DFT results

Task: estimate the PBE0 result for a Ti substitutional on Ga paired with a C substitutional on O in monoclinic Ga₂O₃ (remark: the host may rearrange around C_O–Ti_Ga(+5); C_O–Ti_Ga(+5) may not be converged).
Answer: binding energy Eb (energy released on pairing) for C_O (q = +4) + Ti_Ga (q = +1) → (C_O–Ti_Ga) (q = +5) -1.75 eV

Task: estimate the r2SCAN result for Ge on Zr's site next to Ta on Zr's site in monoclinic ZrO2 (space group P21/c) (remark: some electrons of Ge_Zr–Ta_Zr(-2) may be the host's own).
Answer: binding energy Eb (energy released on pairing) for Ge_Zr (q = -2) + Ta_Zr (q = 0) → (Ge_Zr–Ta_Zr) (q = -2) 0.12 eV

Q: What does HSE06 give for a Ta substitutional on Hf paired with a Ba substitutional on Hf in monoclinic HfO₂ (space group No. 14) (remark: the host may rearrange around Ba_Hf–Ta_Hf(+1); the host may rearrange around Ba_Hf(0))?
A: The binding energy Eb (energy released on pairing) for Ba_Hf (q = 0) + Ta_Hf (q = +1) → (Ba_Hf–Ta_Hf) (q = +1) is 0.29 eV.

Q: What does r2SCAN give for Hf on Al's site next to Hf on Al's site in θ-Al2O3 (space group C2/m) (remark: the host may rearrange around Hf_Al–Hf_Al(-2))?
A: The binding energy Eb (energy released on pairing) for Hf_Al (q = -1) + Hf_Al (q = -1) → (Hf_Al–Hf_Al) (q = -2) is 0.77 eV.

Q: What does HSE06 give for a substitutional Ge impurity paired with a substitutional Al impurity in Si?
A: The binding energy Eb (energy released on pairing) for Al_Si (q = -1) + Ge_Si (q = 0) → (Al_Si–Ge_Si) (q = -1) is 0.05 eV.

Q: What does r2SCAN give for W on Hf's site next to Y on Hf's site in HfZrO4 (space group Pc) (an ordered alloy) (remark: some electrons of W_Hf–Y_Hf(-5) may be the host's own; W_Hf–Y_Hf(-5) may not be converged; some electrons of W_Hf(-4) may be the host's own)?
A: The binding energy Eb (energy released on pairing) for W_Hf (q = -4) + Y_Hf (q = -1) → (W_Hf–Y_Hf) (q = -5) is -0.24 eV.

Task: estimate the HSE06 result for W on In's site next to Zn on Ga's site in InGaZnO4 (space group P2/m) (an ordered alloy).
Answer: binding energy Eb (energy released on pairing) for Fermi level at the conduction band minimum 0.32 eV and binding energy Eb (energy released on pairing) for neutral defects 2.69 eV

Q: What does HSE06 give for a C substitutional on N paired with a C substitutional on N in AlN (remark: C_N–C_N(+3) may not be converged)?
A: The binding energy Eb (energy released on pairing) for C_N (q = +1) + C_N (q = +1) + h⁺ → (C_N–C_N) (q = +3) is 3.12 eV.

Task: estimate the HSE06 result for a S substitutional on N paired with a Be substitutional on B in c-BN.
Answer: binding energy Eb (energy released on pairing) for Fermi level at the valence band maximum 0.78 eV, binding energy Eb (energy released on pairing) for Fermi level in the middle of the gap 0.78 eV, binding energy Eb (energy released on pairing) for Fermi level at the conduction band minimum 0.78 eV and binding energy Eb (energy released on pairing) for neutral defects 6.58 eV

Q: What does HSE06 give for an O interstitial paired with an Y substitutional on La in A-La₂O₃ (remark: the host may rearrange around O_i(+2))?
A: The binding energy Eb (energy released on pairing) for Fermi level at the host's own trapped hole's level is 0.64 eV.

Task: estimate the HSE06 result for a Mg substitutional on Si paired with a Ge substitutional on Si in beta-Si₃N₄ (space group No. 176) (remark: the host may rearrange around Ge_Si–Mg_Si(+1)).
Answer: binding energy Eb (energy released on pairing) for Fermi level at the valence band maximum 0.15 eV